When Ca₂Ag₃InAl₄ (P-4m2, #115) is calculated with r²SCAN, the states at the Fermi level per eV per atom of its element (Ca 3d) is 0.43, the states at the Fermi level per eV per atom of its element (Ag 4d) is 0.070, the states at the Fermi level per eV per atom of its element (In 5s) is 0.027, the states at the Fermi level per eV per atom of its element (In 5p) is 0.31 and the states at the Fermi level per eV per atom of its element (Al 3p) is 0.55.
When NaBaBS₃ (C2/m, #12) is calculated with r²SCAN, the hole mass (along b) is 0.60 m_e, the hole mass (along a) is 1.2 m_e and the hole mass (normal to the ab plane) is 50 m_e.
We ran r²SCAN on LaSc₂Ir₂ (I4/mmm, #139) and found that its resistivity times mean free path along worst axis is 20.5 ×10⁻¹⁶ Ω m².
When Mg14NiCrO16 (P4/mmm) is calculated with r2SCAN+U, the site moments (Ni) is 1.44 μB and the site moments (Cr) is 2.99 μB.